First-principles data

1. Ba₈Cu₃In₄N₅ [Immm, orthorhombic]: r2SCAN+rVV10 number of electrons in occupied 5p states per In atom 2.2, occupied In 5p band centre relative to EF -2.23 eV, number of electrons in occupied 2p states per N atom 4.6, occupied N 2p band centre relative to EF -2.43 eV
2. K₂Ge₃Cl₈ [C2/m, monoclinic]: r2SCAN r²SCAN bandgap excluding SOC 3.31 eV